Calculated properties

Cr2TiTa2C5 (space group R3m); MS-PBEl (remark: not the ground state); density of electronic states g(E) within roughly 0.4 eV on either side of the Fermi level: 0.320 states/eV per atom; spin polarization near the Fermi level: 28.56 %; max. atomic spin moment ms: 2.344 μB
Zn(H2PO4)2·2H2O (space group P21/c); GW (G0W0@r2SCAN); calculated band gap: 8.66 eV
rock-salt GeS (space group Fm-3m); r2SCAN; volume-normalised absorption cross-section of a small spherical particle in water over 400–700 nm: 6.1 μm²/μm³; volume-normalised absorption cross-section of a small spherical particle in water over 700–1350 nm: 1.6 μm²/μm³
HfRh3 contact on AlGaN2(0001); r2SCAN; energy per unit interface area: 1.04 J m⁻²
Mn2RhN (space group R-3m); r2SCAN; volume per atom: 11.6 Å^3/atom
Mg2Zn2S2SeTe (space group Pm); PBEsol+D3(BJ); formation enthalpy: -0.94 eV/atom
YSc5Al4 (space group P4/mmm); r2SCAN; ε2 at 0.5 eV excluding the intraband (Drude) term: 53; ε2 at 0.75 eV excluding the intraband (Drude) term: 41; ε2 at 1 eV excluding the intraband (Drude) term: 31; ε2 at 1.25 eV excluding the intraband (Drude) term: 27; ε2 at 1.5 eV excluding the intraband (Drude) term: 30; ε2 at 2 eV excluding the intraband (Drude) term: 23
AlBNP (space group Pmm2), biaxially strained by -1% in the (010) plane; r2SCAN; calculated band gap: 0.00 eV
Y2GeSe4 (space group Fd-3m); r2SCAN+rVV10; nearest-neighbour bond length d(Ge–Se): 2.67 Å; nearest-neighbour bond length d(Y–Se): 2.86 Å
GaAl4As5 (space group I-4); PBEsol; static refractive index n(0) averaged over directions: 3.191
Fe3RhAs8 (space group P2/m); r2SCAN; rhodium site moment: 0.24 μB
La8In (space group C2/m); r2SCAN; La 5d partial density of states at the Fermi level per eV per La atom: 1.16; La 4f partial density of states at the Fermi level per eV per La atom: 0.13; In 5s partial density of states at the Fermi level per eV per In atom: 0.022; In 5p partial density of states at the Fermi level per eV per In atom: 0.34
parakeldyshite (Na2ZrSi2O7) (space group P-1), (011) surface, ending in Na over O; r2SCAN; change in distance of the outermost Na atoms from the slab midplane on relaxation: -0.11 Å
K2ZnP2O7 (space group P4_2/mnm), 300 K; r2SCAN; lattice thermal conductivity (kL): 1.4 W/m-K; phonon thermal conductivity of the isotopically pure crystal: 1.5 W/m-K; lattice thermal conductivity at a grain size of 100 nm: 1.2 W/m-K; thermal diffusivity of the lattice: 0.73 mm²/s; CV: 1.99 MJ/(m³ K); heat-capacity-weighted anharmonic linewidth-to-frequency ratio in percent: 4.7
Pd12Ag3Ge (space group P4/mmm), neutral germanium on the silver site (site 2 of 2), 32-atom cell, chemical potentials of the pure elements; r2SCAN; defect formation energy: -1.76 eV
AlPS4 (space group P222), p-type transport; HSE06 + SOC; thermopower at 300 K for a doping level of 1e+18 cm⁻³: 564 μV/K; thermopower at 300 K for a doping level of 1e+19 cm⁻³: 368 μV/K; thermopower at 300 K for a doping level of 1e+20 cm⁻³: 183 μV/K; thermopower at 300 K for a doping level of 1e+21 cm⁻³: 54 μV/K
SrCaIn4O8 (space group R3m), at 600 K; r2SCAN; frequency below which phonons contribute 50% of κL: 48 cm^-1; frequency below which phonons contribute 90% of κL: 146 cm^-1
Rb4Br3Cl (space group Pm-3m); r2SCAN+rVV10 shifted to the HSE06 gap; static refractive index n(0): 1.59; ε_inf: 2.51; index of refraction n for 589 nm light: 1.61; Abbe number (νd): 41; direct absorption edge (α = 1 μm⁻¹): 5.68 eV; calculated excess of the optical onset over the energy gap: 0.01 eV
KAm2NbO6 (space group C2/m); r2SCAN; magnitude of the Nb quadrupole coupling constant: 66.6 MHz; highest ν_NQR(Nb): 11.1 MHz
Ga2GeSe (space group I-42d); r2SCAN; compression modulus: 60 GPa
Rb2BaZn2O4 (space group C2/m); r2SCAN; principal EFG component Vzz at the Rb site: 8.86 ×10²¹ V/m²; asymmetry parameter of the electric field gradient at Rb: 0.73; magnitude of the Rb quadrupole coupling constant: 28.6 MHz; highest ν_NQR(Rb): 15.5 MHz; principal EFG component Vzz at the Ba site: 20.9 ×10²¹ V/m²; asymmetry parameter of the electric field gradient at Ba: 0.97
β-Ga2O3 (space group C2/m), N on O's site next to Ti on Ga's site; PBE0; binding energy for N_{O}^{+} + Ti_{Ga}^{+} → (N_{O}–Ti_{Ga})^{2+} (positive means attraction): -0.40 eV; binding energy for N_{O}^{0} + Ti_{Ga}^{+} → (N_{O}–Ti_{Ga})^{+} (positive means attraction): -0.17 eV; binding energy for N_{O}^{-} + Ti_{Ga}^{+} → (N_{O}–Ti_{Ga})^{0} (positive means attraction): 0.56 eV
ScAu contact on GaN(0001); r2SCAN with HSE06 band edges (remark: this method failed its lab check); n-type barrier height: 1.01 eV; p-type barrier height: 2.14 eV
Cd2ZnSe2Te (space group I-4m2); PBEsol; lowest zone-centre optic mode frequency (negative when imaginary): 34.40 cm^-1
Rb2AuI (space group P4/mmm); PBEsol; formation enthalpy: -0.85 eV/atom
Hg3UBr6 (space group Pnnm); r2SCAN+rVV10; formation enthalpy: -0.94 eV/atom
Cs3YSb2 (space group Ibam); r2SCAN+rVV10; nearest-neighbour bond length d(Y–Sb): 3.04 Å; nearest-neighbour bond length d(Cs–Sb): 3.81 Å
Zr2CoAu (space group Amm2); r2SCAN + SOC; m_orb(Co) for M ∥ b: 0.045 μB; cobalt orbital moment m_orb for S ∥ a: 0.049 μB
GaSiO3 (space group P-31m); r2SCAN; calculated direct gap Eg^dir: 4.39 eV
FeAlO3 (space group Pnma); HSE06; calculated band gap: 3.74 eV
CaAl4O7 (space group C2/c); r2SCAN shifted to the HSE06 gap; static refractive index n(0): 1.60; ε_inf: 2.57; index of refraction n for 589 nm light: 1.62; Δn(λ → ∞): 0.021; refractive-index anisotropy at 589 nm: 0.022; Abbe number (νd): 65; vs experiment: refractive index = 1.64 (single crystal, approximate, 0.4% Nd), size of the birefringence = 0.035 (monoclinic, single crystal, at 589 nm)
P6/mmm SrPd5(0001)/Pm-3m LuMg(111) interface; r2SCAN+rVV10; interfacial work of separation: 5.67 J m⁻²; minimum interfacial distance: 2.64 Å; Φ(film) − Φ(substrate): 2.17 eV